{"compound": "Al", "space_group": "#139", "experiment": "Al (Fm-3m): plasma energy 14.8 eV", "method": "r²SCAN", "unscreened free-carrier plasma energy ħω_p [eV]": 13.27, "lowest principal unscreened plasma frequency [eV]": 12.10, "lowest plasmon energy ħω_pl [eV]": 15.83, "localised surface plasmon Q factor (−ε_1/ε_2) for 633 nm light": 3.8, "solar absorptivity of the opaque material [%]": 7, "luminous transmittance T_lum for a 10 nm thin film [%]": 9}
{"compound": "Ni3Sb2As2(010) surface", "space_group": "#14", "system": "15.9 Å film", "method": "BEEF-vdW", "work function [eV]": 4.85}
{"compound": "Mn3Co3Si2", "space_group": "#160", "method": "r2SCAN+SOC", "spin magnetization μ₀M [T]": 1.04}
{"compound": "SrPtH4", "space_group": "Immm", "method": "r²SCAN", "total (electronic + ionic) dielectric constant": 11.4}
{"compound": "CaMg2As2", "space_group": "#164", "system": "H_i defect", "method": "r2SCAN with HSE06 band edges", "transition level ε(-/+) measured from the VBM [eV]": 0.93, "transition level ε(-/+) measured down from the CBM [eV]": 0.98}
{"compound": "Ca2Zn5In", "space_group": "Cmcm", "method": "r²SCAN", "zz component of the In electric-field-gradient tensor in its principal axis system [×10²¹ V/m²]": 8.26, "asymmetry parameter η of the In EFG tensor": 0.18, "magnitude of the In quadrupole coupling constant [MHz]": 154, "highest zero-field quadrupole resonance frequency of the In nuclei [MHz]": 25.6}
{"compound": "Cd5Te4S(11-20) surface", "space_group": "#160", "method": "r2SCAN+rVV10", "E_vac − E_VBM [eV]": 5.61}
{"compound": "SrPd2Zn4", "space_group": "P42/mnm", "method": "r²SCAN", "density of electronic states at ε_F [per eV per atom]": 0.30}
{"compound": "MnFe3PtNi", "space_group": "Pmm2", "method": "SOGGA", "remark": "doubtful", "average DOS within approximately ±0.2 eV of the Fermi level [states/eV per atom]": 0.915, "spin polarisation near the Fermi level [%]": -15.34, "max. atomic spin moment m_s [Bohr magnetons]": 2.613}
{"compound": "Zr2NiZn3", "space_group": "P63/mmc", "system": "Ta substituting for Zr, 1 in 12", "method": "PET-OMAD-S (machine-learned potential)", "substitution energy [eV]": 0.77}
{"compound": "Rb2PdF6", "space_group": "#164", "method": "HSE06", "remark": "doubtful", "reciprocal of the direction-averaged inverse hole effective mass [m_e]": 5.946}
{"compound": "MgGeO3(110) [C2/c] deposited on Ga2Te5(121) [I4/m]", "method": "r2SCAN+rVV10", "work of interfacial separation [J m-2]": 0.60, "shortest interatomic distance across the interface [Å]": 1.96, "interface dipole (ID) [eV]": -0.50}